Calculated properties

formula, symmetry, case, theory, frequency ω at which the normalized cumulative κL reaches 50% [cm-1], frequency ω at which the normalized cumulative κL reaches 90% [cm-1]
Ba2SrSeO6, Fm-3m, at 600 K, r2SCAN, 79, 310
Nd3Si2O8Cl, No. 62, at 300 K, r2SCAN, 59, 147
Zr3AlN, Cmcm, at 600 K, r2SCAN, 86, 172
α-manganese tetrafluoride, -, at 300 K, r²SCAN+U, 49, 128
TiGeSi, No. 15, at 600 K, r2SCAN, 88, 242
Zr3NiO, No. 63, at 300 K, r2SCAN, 67, 146
Zn2OSe, No. 122, at 300 K, r2SCAN, 49, 112
SrPtTeO6, P312, at 300 K, r2SCAN, 73, 171
lithium orthovanadate, No. 31, at 300 K, r2SCAN, 92, 216
Zn4InGaO7, P63/mmc, at 600 K, r2SCAN, 83, 177
GeSiTe3, P-31m, at 600 K, r²SCAN+rVV10, 33, 71
BaSr2In6O12, P-6, at 600 K, r2SCAN, 57, 168